compound	space group	system	method	remark	result
InZnZr	P6₃/mmc	-	r2SCAN	-	absorption of a small sphere in water (400 to 700 nm) 12 μm²/μm³; absorption of a small sphere in water (700 to 1350 nm) 5.2 μm²/μm³
WO3	P63/mcm	-	r2SCAN	-	shear modulus 77 GPa; Young's modulus 196 GPa
C9H9NO3	P-1	-	r2SCAN+rVV10	-	electron density of states mass 6.3 m_e; effective density of conduction states at 300 K 3.9e+20 per cm³; distance to the next conduction band 0.02 eV; hole mass 5.1 m_e; hole density of states mass 6.7 m_e; effective density of valence states at 300 K 4.3e+20 per cm³
Ga₃Ge₂RuScY₂	Amm2	-	r2SCAN	-	permittivity at 633 nm (ε1) 11; permittivity at 633 nm (ε2) 19
Nb3GeC	Cmcm	-	r2SCAN	-	mean Bader basin volume (Nb) 14.4 Å³; mean Bader basin volume (Ge) 19.1 Å³; mean Bader basin volume (C) 11.5 Å³
CuSe₂Y	P2/m	-	r2SCAN	-	electron mass (at 10° from [10−1]) 0.29 m_e; electron mass (at 5° from [101]) 0.45 m_e; electron mass (along b) 0.65 m_e
ClEuHO	P6₃mc	-	r2SCAN	-	electrons per atom (filled shells, H 1s) 0.3; band centre from the valence band top (filled shells, H 1s) -9.08 eV; electrons per atom (filled shells, Cl 3p) 5.4; band centre from the valence band top (filled shells, Cl 3p) -6.02 eV
ScAuF4	P4/mmm	-	r2SCAN	without LO-TO splitting	highest zone-center phonon frequency 463 cm-1
Sr3Pd2In9	Immm	-	r2SCAN	-	states at the Fermi level per eV per atom of its element (Sr 4d) 0.36; states at the Fermi level per eV per atom of its element (Pd 4d) 0.22; states at the Fermi level per eV per atom of its element (In 5s) 0.036; states at the Fermi level per eV per atom of its element (In 5p) 0.32
Mo₂O₄Zn	C2/c	-	r2SCAN+U	-	energy above competing phases 89 meV/atom
KLiO₃Pu	P2₁/m	-	r2SCAN+U	-	field gradient Vzz (K) -1.99 ×10²¹ V/m²; field gradient's asymmetry (K) 0.06; quadrupole coupling size (K) 2.90 MHz; highest NQR line (K) 1.45 MHz; field gradient Vzz (Li) 0.107 ×10²¹ V/m²; field gradient's asymmetry (Li) 0.60
Al₂NiRu₄W	R3̄m	-2.4% equibiaxial strain in (101̄0)	PBEsol	-	volume 12.9 Å³/atom